Computed values

pyroxene-type BiGaO3, oxygen monovacancy, crystallographic site 4c, frac. coords. [0, 0.36, 0.25]; HSE (remark: further charges may be stable; The perfect crystal gains by a distortion that a defect or a carrier set off in another calculation, so it is probably unstable at 0 K, and these numbers are for the undistorted form); (+2/0) level relative to the valence band maximum 2.85 eV; (+2/0) level's depth below the conduction band minimum 0.26 eV
a-Ta2O5, interstitial zinc atom, arithmetic mean over sites; HSE (remark: this method failed its lab check; a learned potential made the glass; the carrier often lies away from the defect); (+2/+1) level relative to the valence band maximum 4.44 eV; (+2/+1) level's depth below the conduction band minimum 0.44 eV; (+1/0) level relative to the valence band maximum 4.01 eV; (+1/0) level's depth below the conduction band minimum 0.87 eV
K2NiF4-type calcium orthosilicate, interstitial hydrogen atom; DD-RSH-CAM; (+1/-1) level relative to the valence band maximum 4.64 eV; (+1/-1) level's depth below the conduction band minimum 3.28 eV
Zn4Se3S (space group R3m), nitrogen atom occupying a sulfur lattice site; HSE; (0/-1) level relative to the valence band maximum 0.11 eV; (0/-1) level's depth below the conduction band minimum 2.36 eV
3C-carborundum (space group F-43m), lanthanum atom occupying a silicon lattice site; r2SCAN with HSE06 band edges; (0/-1) level relative to the valence band maximum 1.53 eV; (0/-1) level's depth below the conduction band minimum 0.70 eV
Zn4SeS3 (space group P-43m), selenium-on-zinc antisite defect; DD-RSH-CAM; (+2/+1) level relative to the valence band maximum 0.70 eV; (+2/+1) level's depth below the conduction band minimum 3.04 eV; (+1/0) level relative to the valence band maximum 1.08 eV; (+1/0) level's depth below the conduction band minimum 2.66 eV; (0/-1) level relative to the valence band maximum 2.53 eV; (0/-1) level's depth below the conduction band minimum 1.21 eV
Si2Se (space group Cmcm), I on Se's site; r2SCAN+rVV10 with HSE06 band edges; (+1/0) level relative to the valence band maximum 0.45 eV; (+1/0) level's depth below the conduction band minimum 0.05 eV
MgHf2O5 (space group Cmcm), oxygen interstitial; r2SCAN with HSE06 band edges; (-1/-2) level relative to the valence band maximum 3.67 eV; (-1/-2) level's depth below the conduction band minimum 2.79 eV
BiSnBS4 (space group P2_1), tin-on-bismuth antisite defect; r2SCAN+rVV10 with HSE06 band edges (remark: further charges may be stable); (0/-1) level relative to the valence band maximum 0.40 eV; (0/-1) level's depth below the conduction band minimum 1.66 eV
LiGeBO4 (space group I-4), germanium-on-boron antisite defect; HSE; (+1/-1) level relative to the valence band maximum 4.79 eV; (+1/-1) level's depth below the conduction band minimum 1.99 eV
rh-diindium trioxide, nitrogen atom occupying an oxygen lattice site; HSE; (+3/+2) level relative to the valence band maximum 1.09 eV; (+3/+2) level's depth below the conduction band minimum 1.65 eV; (0/-1) level relative to the valence band maximum 2.16 eV; (0/-1) level's depth below the conduction band minimum 0.58 eV
wurtzite beryllium telluride, lithium atom occupying a beryllium lattice site; DD-RSH-CAM; (0/-1) level relative to the valence band maximum 0.12 eV; (0/-1) level's depth below the conduction band minimum 3.03 eV
Ca4Al2Si2O11 (space group C2), interstitial hydrogen atom; HSE; (+1/-1) level relative to the valence band maximum 3.92 eV; (+1/-1) level's depth below the conduction band minimum 2.65 eV
ScInF4 (space group C2/c), fluorine monovacancy, 8f site at (0.11, 0.1, 0.94); DD-RSH-CAM (remark: further charges may be stable); (+1/0) level relative to the valence band maximum 2.70 eV; (+1/0) level's depth below the conduction band minimum 2.07 eV; (0/-1) level relative to the valence band maximum 3.24 eV; (0/-1) level's depth below the conduction band minimum 1.53 eV
AlGeO3 (space group P-31m), oxygen monovacancy; HSE; (+2/+1) level relative to the valence band maximum 1.50 eV; (+2/+1) level's depth below the conduction band minimum 3.54 eV; (+1/0) level relative to the valence band maximum 1.75 eV; (+1/0) level's depth below the conduction band minimum 3.29 eV
BaMg5As4 (space group P-3m1), magnesium interstitial; DD-RSH-CAM (remark: further charges may be stable); (+2/+1) level relative to the valence band maximum 1.42 eV; (+2/+1) level's depth below the conduction band minimum 0.06 eV; (+1/0) level relative to the valence band maximum 1.47 eV; (+1/0) level's depth below the conduction band minimum 0.02 eV
a-TiO2, interstitial cobalt atom, arithmetic mean over sites; r²SCAN (remark: the same calculation in HSE06 failed its lab check; a learned potential made the glass); (+3/+2) level relative to the valence band maximum 1.06 eV; (+2/+1) level relative to the valence band maximum 2.52 eV; (+1/0) level relative to the valence band maximum 2.85 eV; (+2/0) level relative to the valence band maximum 2.68 eV
Mg3Al14O24 (space group Cm), interstitial hydrogen atom; r2SCAN with HSE06 band edges (remark: further charges may be stable); (+1/-1) level relative to the valence band maximum 4.77 eV; (+1/-1) level's depth below the conduction band minimum 1.67 eV
praseodymium oxide bromide (space group P4/nmm), sulfur atom occupying a bromine lattice site; HSE (remark: 4f levels left out); (+3/+2) level relative to the valence band maximum 0.27 eV; (+3/+2) level's depth below the conduction band minimum 5.26 eV; (+2/+1) level relative to the valence band maximum 0.75 eV; (+2/+1) level's depth below the conduction band minimum 4.77 eV; (+1/0) level relative to the valence band maximum 1.67 eV; (+1/0) level's depth below the conduction band minimum 3.86 eV
M'-lutetium orthotantalate (space group P2/c), magnesium atom occupying a lutetium lattice site; DD-RSH-CAM (remark: further charges may be stable); (0/-1) level relative to the valence band maximum 1.55 eV; (0/-1) level's depth below the conduction band minimum 5.41 eV
Sr3ScP3 (space group P21/c), Mn on Sc's site; HSE; (+2/+1) level relative to the valence band maximum 0.06 eV; (+2/+1) level's depth below the conduction band minimum 2.29 eV; (+1/0) level relative to the valence band maximum 0.34 eV; (+1/0) level's depth below the conduction band minimum 2.01 eV; (0/-1) level relative to the valence band maximum 0.84 eV; (0/-1) level's depth below the conduction band minimum 1.51 eV
La3AlO6 (space group Cmc2_1), magnesium atom occupying an aluminum lattice site; DD-RSH-CAM; (+1/0) level relative to the valence band maximum 1.30 eV; (+1/0) level's depth below the conduction band minimum 5.86 eV; (0/-1) level relative to the valence band maximum 2.05 eV; (0/-1) level's depth below the conduction band minimum 5.10 eV
Sr2GaSiP (space group P2_1/m), oxygen atom occupying a phosphorus lattice site; HSE (remark: further charges may be stable); (+1/0) level relative to the valence band maximum 0.43 eV; (+1/0) level's depth below the conduction band minimum 0.01 eV
Hf2ON2 (space group P1), F on O's site, site 1a at 0.52 0.99 0.7; HSE; (+1/0) level relative to the valence band maximum 3.15 eV; (+1/0) level's depth below the conduction band minimum 0.01 eV
AgAlTeSe (space group I2_12_12_1), nitrogen atom occupying a selenium lattice site; r2SCAN+rVV10 with HSE06 band edges; (0/-1) level relative to the valence band maximum 0.16 eV; (0/-1) level's depth below the conduction band minimum 1.91 eV
HgP2 (space group P4_32_12), phosphorus monovacancy, 8b site (0.02, 0.02, 0.63); DD-RSH-CAM (remark: further charges may be stable); (+1/0) level relative to the valence band maximum 0.41 eV; (+1/0) level's depth below the conduction band minimum 1.37 eV; (0/-1) level relative to the valence band maximum 0.75 eV; (0/-1) level's depth below the conduction band minimum 1.03 eV
SrCa5O6 (space group C2/m), nitrogen atom occupying an oxygen lattice site, crystallographic site 4i, (x, y, z) = (0.26, 0, 0.74); HSE; (+1/0) level relative to the valence band maximum 1.04 eV; (+1/0) level's depth below the conduction band minimum 4.15 eV; (0/-1) level relative to the valence band maximum 2.56 eV; (0/-1) level's depth below the conduction band minimum 2.63 eV
MgCdTe2 (space group Pmc21), Li on Mg's site; DD-RSH-CAM; (+1/-1) level relative to the valence band maximum 0.50 eV; (+1/-1) level's depth below the conduction band minimum 2.46 eV
Ti2O(PO4)2 (space group P-1), Si on Ti's site, site 2i at 0.14 0.38 0.31; HSE; (+1/0) level relative to the valence band maximum 0.67 eV; (+1/0) level's depth below the conduction band minimum 4.13 eV
AlVO4 (space group P-1), interstitial H; r2SCAN with HSE06 band edges; (+1/0) level relative to the valence band maximum 3.26 eV; (+1/0) level's depth below the conduction band minimum 1.46 eV
monoclinic hafnium(IV) oxide, strontium atom occupying a hafnium lattice site complexed with a carbon atom occupying an oxygen lattice site; HSE (remark: C_O–Sr_Hf(+4) may not be converged); (+4/+2) level relative to the valence band maximum 2.40 eV; (+4/+2) level's depth below the conduction band minimum 3.29 eV
KNa2BO3 (space group Pmmn), Pm on Na's site; HSE (remark: further charges may be stable; 4f levels left out); (+2/+1) level relative to the valence band maximum 3.57 eV; (+2/+1) level's depth below the conduction band minimum 1.10 eV; (+1/0) level relative to the valence band maximum 4.42 eV; (+1/0) level's depth below the conduction band minimum 0.25 eV